Y2Zn7Al (P4mm)
functional: r2SCAN meta-GGA
cell volume (Z = 1): 178.8 Å³

Zr4In (I4/m)
functional: r2SCAN-L
unit-cell volume (10 atoms): 228.5 Å³

HfPt2Se5Te (P3m1)
functional: r2SCAN+rVV10
volume of the conventional unit cell: 210.3 Å³
number of formula units Z: 1

CoRu3Si4 (Pm)
functional: PET-OMat-S (machine-learned potential)
volume of the conventional unit cell: 105.6 Å³
number of atoms in the cell: 8